* Ra2YInO5 [P4/nmm, No. 129]: r2SCAN meta-GGA total spin moment 0.00 μB/formula unit
* PrMoN2 [Pnma, No. 62]: r2SCAN meta-GGA (remark: 4f moments left out) total spin moment 0.00 μB per formula unit